r²SCAN+SOC predicts that Ag6CaSb2 [P4/mmm] has a cell volume (9 atoms) of 194.4 Å³.
r²SCAN gives Ga5Ir6Ni [Immm] a cell volume (24 atoms) of 326.6 Å³.
r²SCAN predicts that CaIn2Mg2N4 [Cm] has a cell volume of 259.3 Å³, a number of atoms in the cell of 18 and a volume per atom of 14.40 Å³.
r²SCAN predicts that N3Zn5 [R-3] has a cell volume (hexagonal axes) of 1440 Å³ and a number of atoms in the cell of 120.